{"formula": "TaNb4MoC3", "sg": "Cm", "xc": "SevenNet-0 (machine-learned potential)", "unit cell volume [Å³]": 253.1, "number of atoms in the cell": 18, "volume per atom [Å³]": 14.06}